Within TASK, Be2PH [R-3m] is found to have a TASK-calculated energy separation between the lowest direct gap and the fundamental gap of 0.85 eV.